r²SCAN+rVV10 gives TiCu₃Te₄ (space group P4̄3m, no. 215) a total spin moment per formula unit of 0.00 μB. r2SCAN predicts that Pd₉Mn₂V (space group P4/mmm, no. 123) has a total spin moment per formula unit of 7.94 μB. HSEsol gives Y7Cu16Sc8BTe32 (space group Cm) a total spin moment per formula unit of 0.00 μB. r²SCAN+rVV10 gives ThCl₄ (space group I422, no. 97) a total spin moment per formula unit of 0.00 μB. r²SCAN+U predicts that CoB₂O₄ (space group P2₁/c, no. 14) has a total spin moment per formula unit of 0.00 μB. PW91 gives PtRhCs₄F₁₂ (space group P3̄m1, no. 164) (remark: another spin order may be lower) a total spin moment per formula unit of 0.99 μB. PBE+U predicts that Fe₃PO₄F₃ (space group R3, no. 146) has a total spin moment per formula unit of 0.00 μB. LDA gives InHgEu₂ (space group Fm3̄m, no. 225) (remark: another spin order may be lower) a total spin moment per formula unit of 14.45 μB. r²SCAN+U predicts that IrCoO₃ (space group C2/m, no. 12) has a total spin moment per formula unit of 0.00 μB. r2SCAN gives Zr₅Hf₂N₈ (space group R3̄m, no. 166) a total spin moment per formula unit of 0.00 μB. r2SCAN gives Zn₃NpP₃ (space group P6₃/mmc, no. 194) a total spin moment per formula unit of 4.00 μB. r2SCAN predicts that PbTi₂ (space group P6₃/mmc, no. 194) has a total spin moment per formula unit of 0.00 μB. PBE+U gives Ni5BiO8 (space group R-3m) (remark: another spin order may be lower) a total spin moment per formula unit of 0.99 μB. r2SCAN predicts that RhAlO₃ (space group P6₃/mmc, no. 194) has a total spin moment per formula unit of 0.00 μB. r²SCAN+U gives V₂Ag₆F₉ (space group P1̄, no. 2) (remark: the magnetic order is undecided) a total spin moment per formula unit of 3.89 μB. r2SCAN predicts that Sc2AuB3 (space group P-3m1) has a total spin moment per formula unit of 0.00 μB. PBEsol+U gives VTiO₃ (space group Pm3̄m, no. 221) (remark: not the ground state) a total spin moment per formula unit of 3.0 μB. r²SCAN+rVV10 predicts that Tl₂(C₃H₆)(B₁₂H₁₂) (space group P1, no. 1) has a total spin moment per formula unit of 0.00 μB. PBE gives Ruddlesden–Popper V₂Sr₃O₇ a total spin moment per formula unit of 0.00 μB. r²SCANh predicts that ReTi₂Cu₆Cs₃Te₄Se₈ (space group P1, no. 1) has a total spin moment per formula unit of 0.00 μB. HSE06 gives Na2Cu8Se5 (space group P3m1) a total spin moment per formula unit of 0.00 μB. r²SCAN+rVV10 gives ThOS (space group P213) a total spin moment per formula unit of 0.00 μB. PBEsol predicts that Fe₅Mn₃ (space group Cmm2, no. 35) (remark: another spin order may be lower) has a total spin moment per formula unit of 12.81 μB. r2SCAN gives CeCoC2 (space group Amm2) a total spin moment per formula unit of 0.00 μB.